BaCuBiAs in P4/nmm by r²SCAN+rVV10 → electronic density of states at the Fermi level N(EF) 0.51 per eV per atom
SnGe3S4 in Pm, at 600 K by r²SCAN+rVV10 → median group velocity vg of the heat carriers in the most thermally resistive direction 1.6 km/s, median heat-carrier lifetime in the least thermally conductive direction 14 ps
Nd₃S₂Br₅ in Pnma, H at an interstitial site by the study of a defect (r²SCAN+rVV10, against HSE06's band edges) → ΔEf of the defect at midgap under optimal growth conditions for its formation 1.50 eV
calcium silver nitride (Ca₈AgN₄) in I4/m by DFT (r2SCAN) → elastic constant C11 65.8 GPa, elastic constant C12 45.5 GPa, elastic constant C13 28.6 GPa, elastic constant C33 115 GPa, elastic constant C44 26.4 GPa, elastic constant C66 30.8 GPa
GdK₃Si₂O₇ in P6₃/mcm by DFT (r2SCAN) → K/G 2.02, P-wave velocity VP 6.56 km/s, transverse sound velocity 3.59 km/s, vm 4.00 km/s, Debye temperature (ΘD) 474 K, minimum lattice thermal conductivity 1.2 W/m·K
magnesium manganese oxide (Mg₂Mn₃O₈) in P6₃mc by r²SCAN+U → average QTAIM atomic volume of Mg 4.8 Å3, average QTAIM atomic volume of Mn 6.7 Å3, average QTAIM atomic volume of O 12.8 Å3
yttrium zinc oxide (Y₂ZnO₄) in C2/m, 300 K by DFT (r2SCAN) → third- to second-order force ratio F3/F2 in percent at classical thermal displacements 15, four-phonon scattering as a percentage of all scattering of heat-carrying phonons 26, percentage contribution of tunneling to thermal conductivity 26
amorphous Er0.6Ga0.4O1.5 on GaN by DFT (r2SCAN) (remark: a learned potential made the glass) → density ρ of the insulating film 7.359 g/cc, ε_inf (insulator) 3.579
C₅H₉Cl₂N₃ in P2₁/c by r²SCAN+rVV10 → effective hole mass along a direction tilted 3° from the normal to the b–c plane 4.1 m0, hole effective mass along the b axis 5.5 m0, effective hole mass along a direction tilted 3° from the c axis 13 m0
Cs₂SiSe₂S in C2/m by r²SCAN+rVV10 → atomic volume 35.2 Å³/atom
Sc-Fe-Co compound Sc₃FeCo₈ in R3m by DFT (r2SCAN) → main component Vzz of the EFG tensor at Fe -0.91 ×10²¹ V/m², Fe quadrupolar asymmetry parameter ηQ 0.00
manganese titanium telluride (MnTiTe₄) in P2/m by r²SCAN+rVV10 → absolute local spin moment on Mn including SOC 3.69 μB, absolute local spin moment on Ti including SOC 0.17 μB, net μ_spin (SOC) 3.42 μB per formula unit
Gd3NCl6 in P-1 by DFT (r2SCAN) → main component Vzz of the EFG tensor at N 0.62 ×10²¹ V/m², N quadrupolar asymmetry parameter ηQ 0.90, magnitude of the N quadrupole coupling constant 0.306 MHz, highest pure quadrupole resonance frequency of nitrogen 0.299 MHz
CuTlSbBr₆ in C2 by r²SCAN+U+rVV10 → main component Vzz of the EFG tensor at Sb 5.84 ×10²¹ V/m², Sb quadrupolar asymmetry parameter ηQ 0.04, magnitude of the Sb quadrupole coupling constant 76.6 MHz, highest pure quadrupole resonance frequency of antimony 23.0 MHz
Cu-Ag compound Cu₈Ag in Immm by DFT (r2SCAN) → ε2 at 0.5 eV excluding the intraband (Drude) term 26, ε2 at 0.75 eV excluding the intraband (Drude) term 5.7, ε2 at 1 eV excluding the intraband (Drude) term 2.2, ε2 at 1.25 eV excluding the intraband (Drude) term 1.1, ε2 at 1.5 eV excluding the intraband (Drude) term 0.75, ε2 at 2 eV excluding the intraband (Drude) term 7.2
rhenium diboride in R-3m, ε_biax = -1.6% in the (10-10) plane by DFT (r2SCAN) (remark: without LO-TO splitting) → maximum zone-center phonon frequency (no LO-TO splitting) 909 cm^-1
junction between PbTiO₃ and Pb₀.₅Sr₀.₅TiO₃, pseudomorphic on SrTiO₃(001) by a dielectric-dependent hybrid with spin–orbit coupling (remark: this method failed a lab check: barrier for electrons) → Ec(Sr₀.₅Pb₀.₅TiO₃) - Ec(PbTiO₃) 0.0739 eV
sigma-AlNb₂ by DFT (r2SCAN) → square root of the c-axis mean-square displacement (MSD) of Nb at 298 K 0.062 Å, Nb RMS displacement ⊥ c at 298 K 0.065 Å, square root of the c-axis mean-square displacement (MSD) of Al at 298 K 0.075 Å, Al RMS displacement ⊥ c at 298 K 0.067 Å
Ti₆O₂N in P-31m by DFT (r2SCAN) → volumetric mass density 5.08 g/cc, energy relative to competing phases 23 meV/atom, E_coh per atom 6.07 eV per atom, density of states at the Fermi level 0.67 per eV per atom
Cm₆HfO₁₂ in R-3, 300 K by DFT (r2SCAN) → frequency below which phonons contribute 50% of κL 41 cm^-1, frequency below which phonons contribute 90% of κL 104 cm^-1
Ba-Mg-Zn compound BaMg₃Zn in P2₁/m by DFT (r2SCAN) → main component Vzz of the EFG tensor at Ba -1.04 ×10²¹ V/m², Ba quadrupolar asymmetry parameter ηQ 0.75, magnitude of the Ba quadrupole coupling constant 5.93 MHz, highest pure quadrupole resonance frequency of barium 3.23 MHz, main component Vzz of the EFG tensor at Zn 2.62 ×10²¹ V/m², Zn quadrupolar asymmetry parameter ηQ 0.13
Sc₅As₂Se in Pnma by DFT (r2SCAN) → electron count per formula unit in the interstitial region 0.25
Sr₂Te₅Cl₂ in P-4m2 by DFT (r2SCAN) → lowest of the three principal plasma energies 0.08 eV, ratio of the second-largest to the largest principal plasma energy 1, flat-surface solar absorptance 32 %, daylight transmittance at a film thickness of 10 nm 74 %, Q_LSP (−ε′/ε″) at 633 nm 1.65, spectral reflectance at 633 nm 71 %
copper nickel sulfide (Cu₂Ni₃S₄) in I-42d by r²SCAN+rVV10 → volumetric mass density 5.24 g/cc, E_coh per atom 4.25 eV per atom, density of states at the Fermi level 0.501 per eV per atom